First-principles data

cubic InMgSrLa (No. 216) was studied in vdW-DF-cx (remark: doubtful: it includes the strain energy of another functional's geometry), where its formation energy from the elements equals -0.3 eV/atom.
MnTa4S10 (R3m) was studied in r2SCAN+rVV10, where its formation energy from the elements equals -1.1 eV/atom.
Within r2SCAN, CaSmCuO3Cl (P4/nmm) is found to have a formation energy from the elements of -2.6 eV/atom.
orthorhombic cadmium sulfide (CdS) (No. 59) was studied in r2SCAN+rVV10, where its formation energy from the elements equals -0.7 eV/atom. Experimentally, CdS (ZnS type) has a formation enthalpy of -162 kJ/mol.
Within r2SCAN, β-NaFeO2-type lithium thioindate is found to have a formation energy from the elements of -1.1 eV/atom.
Within r2SCAN+rVV10, rhombohedral InKTe2 (No. 166) is found to have a formation energy from the elements of -0.8 eV/atom.
GdAlO3 perovskite (Pnma) was studied in PBE0, where its formation energy from the elements equals -3.4 eV/atom. In the lab, it shows a formation enthalpy of -3.7001 eV/atom (perovskite, 298 K).
Within r2SCAN, rhombohedral Ni3FePdCr (No. 160) (remark: not the ground state) is found to have a formation energy from the elements of 0.1 eV/atom.
rhombohedral Sc2FeBiO6 (No. 146) was studied in r2SCAN+U, where its formation energy from the elements equals -2.6 eV/atom.
CrVAl (I4mm) was studied in PBEsol, where its formation energy from the elements equals -0.2 eV/atom.
MgScBi (P4/nmm) was studied in SG4, where its formation energy from the elements equals -0.4 eV/atom.
orthorhombic Pt2HoSi (No. 62) was studied in r2SCAN, where its formation energy from the elements equals -1.3 eV/atom.
Na4WO5 (P-1) was studied in r2SCAN, where its formation energy from the elements equals -2.2 eV/atom.
Within LAK, orthorhombic MoTiV2S8 (No. 25) (remark: doubtful: it includes the strain energy of another functional's geometry) is found to have a formation energy from the elements of -1.0 eV/atom.
Within r2SCAN+rVV10, low-temperature germanium disulfide (No. 43) is found to have a formation energy from the elements of -0.4 eV/atom. Measurements on GeS2 (phase not stated) find a formation enthalpy of -125.4 kJ/mol (298 K).
Within r2SCAN+D3(BJ)-ATM, tetragonal rubidium calcium fluoride (RbCaF3) (No. 127) is found to have a formation energy from the elements of -3.8 eV/atom.